{"compound": "TiRhCuSn", "space_group": "No. 216", "method": "revTPSS", "cell volume V [Å³]": 241.3, "number of formula units Z": 4, "volume per atom [Å³]": 15.08}
{"compound": "Pd4Pt2Ge3", "space_group": "No. 38", "method": "GGA-PBEsol", "cell volume V [Å³]": 269.1, "number of atoms in the cell": 18, "volume per atom [Å³]": 14.95}
{"compound": "HAsTe3", "space_group": "No. 148", "method": "vdW-DF-cx", "cell volume V (hexagonal axes) [Å³]": 717.0, "number of atoms in the cell": 30}
{"compound": "TiNbSe4", "space_group": "No. 164", "method": "rev-vdW-DF2", "cell volume V [Å³]": 132.1, "number of atoms in the cell": 6}
{"compound": "HgMg2CdTe4", "space_group": "No. 8", "method": "r²SCAN", "cell volume V [Å³]": 552.7, "number of atoms in the cell": 16}
{"compound": "TlMnBr3", "space_group": "Pm-3m", "method": "r²SCAN", "cell volume V [Å³]": 147.9, "number of atoms in the cell": 5}
{"compound": "α-GeSe", "space_group": "Pnma", "method": "r2SCAN+D4", "cell volume V (Z = 4) [Å³]": 192.7}
{"compound": "SnSi4O9", "space_group": "No. 5", "method": "r²SCAN", "cell volume V (Z = 2) [Å³]": 312.3}